| Compound | Space group | Method | Cell volume V [Å³] | Number of atoms in the cell | Volume per atom [Å³] |
|---|---|---|---|---|---|
| ordered Al0.5In1.5SSe2 | Cm, No. 8 | HSE | 650.3 | 20 | 32.51 |